Calculated properties

When Mg incorporated on the Al sublattice adjacent to a N-site vacancy (Mg(Al)–V(N)) in wurtzite AlN (space group P6₃mc) is calculated with PBE0, the complex binding energy for (Mg(Al)-V(N))²⁺ formed from Mg(Al)¹⁻ + V(N)³⁺ (positive means attraction) is 2.12 eV, the complex binding energy for (Mg(Al)-V(N))¹⁺ formed from Mg(Al)¹⁻ + V(N)²⁺ (positive means attraction) is 1.74 eV, the complex binding energy for (Mg(Al)-V(N))⁰ formed from Mg(Al)¹⁻ + V(N)¹⁺ (positive means attraction) is 1.20 eV, the complex binding energy for (Mg(Al)-V(N))¹⁻ formed from Mg(Al)¹⁻ + V(N)⁰ (positive means attraction) is 0.59 eV and the complex binding energy for (Mg(Al)-V(N))²⁻ formed from Mg(Al)¹⁻ + V(N)¹⁻ (positive means attraction) is -0.05 eV.

When Ge incorporated on the Si sublattice adjacent to an interstitial O atom (Ge(Si)–Oᵢ) in beta-N₄Si₃ is calculated with HSE (remark: the host may rearrange around Ge_Si–O_i(-2); the host may rearrange around O_i(-2)), the complex binding energy for EF = Ev + Eg/2 (positive means attraction) is 0.17 eV and the complex binding energy for n-type limit, EF = Ec (positive means attraction) is -1.89 eV.

We ran HSE on an O-site vacancy adjacent to an interstitial H atom (V(O)–Hᵢ) in rutile O₂Sn (space group P4₂/mnm) and found that its complex binding energy for (V(O)-Hᵢ)³⁺ formed from V(O)²⁺ + Hᵢ¹⁺ (positive means attraction) is -0.60 eV.

We ran HSE on C incorporated on the Ga sublattice adjacent to C incorporated on the N sublattice (C(Ga)–C(N)) in alpha-GaN (remark: the host may rearrange around C_Ga–C_N(+3)) and found that its complex binding energy for (C(Ga)-C(N))³⁺ formed from C(Ga)²⁺ + C(N)¹⁺ (positive means attraction) is 2.39 eV.

When B incorporated on the Si sublattice adjacent to a N-site vacancy (B(Si)–V(N)) in sinoite (N₂OSi₂) is calculated with HSE (remark: B_Si–v_N can rearrange into a lower defect; v_N can rearrange into a lower defect), the complex binding energy for (B(Si)-V(N))⁰ formed from B(Si)¹⁻ + V(N)¹⁺ (positive means attraction) is 3.10 eV and the complex binding energy for (B(Si)-V(N))²⁻ formed from B(Si)¹⁻ + V(N)¹⁻ (positive means attraction) is -0.95 eV.

We ran HSE on Fe incorporated on the Ga sublattice adjacent to Ge incorporated on the Ga sublattice (Fe(Ga)–Ge(Ga)) in beta-Ga₂O₃ and found that its complex binding energy for Fermi level at the host's own trapped hole's level (positive means attraction) is -0.26 eV, its complex binding energy for EF = Ev + Eg/2 (positive means attraction) is 0.02 eV, its complex binding energy for n-type limit, EF = Ec (positive means attraction) is 0.49 eV and its complex binding energy for neutral defects (positive means attraction) is 0.87 eV.

We ran HSE on Hf incorporated on the In sublattice adjacent to Ti incorporated on the In sublattice (Hf(In)–Ti(In)) in bixbyite In₂O₃ and found that its complex binding energy for (Hf(In)-Ti(In))²⁺ formed from Hf(In)¹⁺ + Ti(In)¹⁺ (positive means attraction) is -0.24 eV.

When an As-site vacancy adjacent to an interstitial H atom (V(As)–Hᵢ) in zinc-blende AlAs is calculated with HSE, the complex binding energy for p-type limit, EF = Ev (positive means attraction) is 0.90 eV, the complex binding energy for EF = Ev + Eg/2 (positive means attraction) is 1.87 eV, the complex binding energy for n-type limit, EF = Ec (positive means attraction) is 0.78 eV and the complex binding energy for neutral defects (positive means attraction) is 2.77 eV.